First-principles data

Formula & Symmetry & Theory & Contrast of the mask's dense lines [%] & Mask's difference in best focus between two pitches [nm] \\
\hline
tetragonal LaNi$_{2}$Sn$_{2}$ & I4/mmm & Meep, on r²SCAN & 92.7 & 8.7 \\